Calculated properties

Ti3Bi2 (space group R-3m, no. 166), start: PBEsol
functional: G0W0@PBEsol
G0W0/PBEsol hot-electron lifetime at 2 eV: 2.81 fs
electron λ_inel (2 eV, G₀W₀ on PBEsol): 0.4 nm
G0W0/PBEsol hot-hole lifetime at 2 eV: 3.9 fs
hole inelastic mean free path at 2 eV (G0W0 on top of PBEsol): 1.0 nm
electron λ_inel (5 eV, G₀W₀ on PBEsol): 0.4 nm